AlScSi$_{2}$ (I$\bar{4}$m2, #119) was studied in r2SCAN, where its ⟨V$_{Bader}$⟩(Sc) equals 10.4 Å^3, its ⟨V$_{Bader}$⟩(Al) equals 9.9 Å^3 and its ⟨V$_{Bader}$⟩(Si) equals 21.3 Å^3.
Within r2SCAN, SnYGe$_{2}$ (P4/mmm, #123) is found to have a ⟨V$_{Bader}$⟩(Y) of 15.7 Å^3, a ⟨V$_{Bader}$⟩(Sn) of 25.0 Å^3 and a ⟨V$_{Bader}$⟩(Ge) of 23.4 Å^3.
Fe3Ir (Fm-3m) was studied in r2SCAN, where its ⟨V$_{Bader}$⟩(Fe) equals 10.6 Å^3 and its ⟨V$_{Bader}$⟩(Ir) equals 19.0 Å^3.
AgVF6 (R-3m) was studied in r2SCAN, where its ⟨V$_{Bader}$⟩(Ag) equals 18.1 Å^3, its ⟨V$_{Bader}$⟩(V) equals 5.7 Å^3 and its ⟨V$_{Bader}$⟩(F) equals 12.7 Å^3.
Cd$_{2}$SbAt (I$\bar{4}$2d, #122) was studied in r²SCAN+rVV10, where its ⟨V$_{Bader}$⟩(Cd) equals 28.1 Å^3, its ⟨V$_{Bader}$⟩(Sb) equals 42.9 Å^3 and its ⟨V$_{Bader}$⟩(At) equals 53.9 Å^3.
K3Ti8O17 (Cm) was studied in r²SCAN+U, where its ⟨V$_{Bader}$⟩(K) equals 19.1 Å^3, its ⟨V$_{Bader}$⟩(Ti) equals 7.2 Å^3 and its ⟨V$_{Bader}$⟩(O) equals 14.3 Å^3.
InAuSr$_{3}$ (C2/m, #12) was studied in r2SCAN, where its ⟨V$_{Bader}$⟩(Sr) equals 27.0 Å^3, its ⟨V$_{Bader}$⟩(Au) equals 45.5 Å^3 and its ⟨V$_{Bader}$⟩(In) equals 57.5 Å^3.
Within r2SCAN, SnPd$_{6}$Nb (P4/mmm, #123) is found to have a ⟨V$_{Bader}$⟩(Nb) of 12.7 Å^3, a ⟨V$_{Bader}$⟩(Pd) of 16.1 Å^3 and a ⟨V$_{Bader}$⟩(Sn) of 16.2 Å^3.
Within r2SCAN, Pt$_{2}$PdBa$_{2}$ (Immm, #71) is found to have a ⟨V$_{Bader}$⟩(Ba) of 25.3 Å^3, a ⟨V$_{Bader}$⟩(Pd) of 24.1 Å^3 and a ⟨V$_{Bader}$⟩(Pt) of 25.7 Å^3.
Within r2SCAN, Ga$_{4}$Y$_{3}$Si$_{2}$ (C2/m, #12) is found to have a ⟨V$_{Bader}$⟩(Y) of 16.5 Å^3, a ⟨V$_{Bader}$⟩(Ga) of 21.0 Å^3 and a ⟨V$_{Bader}$⟩(Si) of 23.1 Å^3.
Within r2SCAN, Mg6Pd5Cu (Immm) is found to have a ⟨V$_{Bader}$⟩(Mg) of 5.6 Å^3, a ⟨V$_{Bader}$⟩(Pd) of 26.5 Å^3 and a ⟨V$_{Bader}$⟩(Cu) of 21.7 Å^3.
Within r2SCAN, TaUB$_{4}$ (P6/mmm, #191) is found to have a ⟨V$_{Bader}$⟩(U) of 16.7 Å^3, a ⟨V$_{Bader}$⟩(Ta) of 11.3 Å^3 and a ⟨V$_{Bader}$⟩(B) of 8.1 Å^3.
Within r2SCAN, Pd$_{6}$LaTe$_{2}$ (I4mm, #107) is found to have a ⟨V$_{Bader}$⟩(La) of 18.0 Å^3, a ⟨V$_{Bader}$⟩(Pd) of 18.5 Å^3 and a ⟨V$_{Bader}$⟩(Te) of 27.3 Å^3.
V$_{10}$Si$_{6}$P (P$\bar{3}$1m, #162) was studied in r2SCAN, where its ⟨V$_{Bader}$⟩(V) equals 10.2 Å^3, its ⟨V$_{Bader}$⟩(Si) equals 16.7 Å^3 and its ⟨V$_{Bader}$⟩(P) equals 16.3 Å^3.
PtCu3 (I4/mmm) was studied in r2SCAN, where its ⟨V$_{Bader}$⟩(Pt) equals 17.8 Å^3 and its ⟨V$_{Bader}$⟩(Cu) equals 10.8 Å^3.
Within r²SCAN+rVV10, Cs3LaY2S6 (C2/m) is found to have a ⟨V$_{Bader}$⟩(Cs) of 35.9 Å^3, a ⟨V$_{Bader}$⟩(La) of 21.3 Å^3, a ⟨V$_{Bader}$⟩(Y) of 14.8 Å^3 and a ⟨V$_{Bader}$⟩(S) of 33.3 Å^3.
Pd$_{2}$Si (Pnma, #62) was studied in r2SCAN, where its ⟨V$_{Bader}$⟩(Pd) equals 16.0 Å^3 and its ⟨V$_{Bader}$⟩(Si) equals 10.6 Å^3.
GaInAu$_{2}$Ca (P4/nmm, #129) was studied in r2SCAN, where its ⟨V$_{Bader}$⟩(Ca) equals 15.4 Å^3, its ⟨V$_{Bader}$⟩(Au) equals 28.0 Å^3, its ⟨V$_{Bader}$⟩(In) equals 22.4 Å^3 and its ⟨V$_{Bader}$⟩(Ga) equals 16.9 Å^3.
Within r²SCAN+rVV10, ReAgRbBr$_{6}$ (P$\bar{3}$1c, #163) is found to have a ⟨V$_{Bader}$⟩(Rb) of 29.4 Å^3, a ⟨V$_{Bader}$⟩(Ag) of 20.5 Å^3, a ⟨V$_{Bader}$⟩(Re) of 15.0 Å^3 and a ⟨V$_{Bader}$⟩(Br) of 38.1 Å^3.